monoclinic ZrO2 (P21/c), C on O's site next to F on O's site by HSE06 (remark: the host may rearrange around C_O(+4)) → E_b (C_O^•••• + F_O^• ⇌ (C_O-F_O)^•••••, energy cost of separating the pair) -0.12 eV
wurtzite ZnO, (Sn_Zn–Ag_Zn) defect complex by PBE0 → E_b (Ag_Zn^× + Sn_Zn^•• ⇌ (Ag_Zn-Sn_Zn)^••, energy cost of separating the pair) 0.32 eV, E_b (Ag_Zn′ + Sn_Zn^•• ⇌ (Ag_Zn-Sn_Zn)^•, energy cost of separating the pair) 1.05 eV